{"compound": "1T-hafnium diselenide", "space_group": "P-3m1", "method": "LDA", "unit cell volume [Å³]": 69.63, "number of atoms in the cell": 3, "volume per atom [Å³]": 23.21}